DFT results

When tetragonal GaRu5Mg2P2 [P4/mbm, #127] is calculated with DFT-r2SCAN, the quadrupole coupling size (Ga) is 19.3 MHz, the highest NQR line (Ga) is 9.64 MHz, the field gradient Vzz (P) is 1.72 ×10²¹ V/m² and the field gradient's asymmetry (P) is 0.39.

We ran DFT-HSE06 on cubic VIn3Se4 [I-43m, #217] and found that its energy of formation is -0.5 eV/atom.

We ran DFT-HSE06 on cubic SnNiCoSc [F-43m, #216] and found that its calculated band gap is 0.0 eV.

When tetragonal Rh5La2Si2 [P4/mmm, #123] is calculated with DFT-r2SCAN, the bulk modulus is 130 GPa.

When NiPdZnAl [P4mm] is calculated with DFT-r2SCAN, the volume is 13 Å³/atom.

When a-HfTiSiOx (Hf:Ti:Si = 68:17:15) is calculated with DFT-r2SCAN (remark: a learned potential made the glass), the static dielectric constant is 18.011.

We ran r2SCAN with HSE06 band edges on CoSi2 on InAs(001) (remark: this method failed a lab check: a barrier's change between two contacts on one III–V crystal; this method failed a lab check: a barrier's change between two nitrides or other such compounds on Si or Ge) and found that its electron barrier is -0.31 eV and its hole barrier is 0.56 eV.

When rhombohedral Y3Ca5S8 [R-3m, #166] is calculated with DFT-r2SCAN, the absorption of a small sphere in water (400 to 700 nm) is 6.9 μm²/μm³ and the absorption of a small sphere in water (700 to 1350 nm) is 39 μm²/μm³.

When C14H8CuN4S2 [C2/c] is calculated with r2SCAN+rVV10, the mean Bader charge (Cu) is 1.18 e, the mean Bader charge (C) is 0.22 e, the mean Bader charge (N) is -1.36 e, the mean Bader charge (H) is 0.10 e and the mean Bader charge (S) is 0.19 e.

We ran DFT-r2SCAN on monoclinic BiCuY4 [P2_1/m, #11] and found that its magnetisation is 0.12 T and its spin polarisation at Fermi level is 17 %.

When C13H8BrN3O [P-1] is calculated with r2SCAN+rVV10, the energy above hull is 365 meV/atom, the cohesive energy is 5.24 eV/atom and the density is 1.80 g/cm³.

When monoclinic La6As2PTe3 [C2/m, #12] is calculated with r2SCAN+rVV10, the volume is 31 Å³/atom.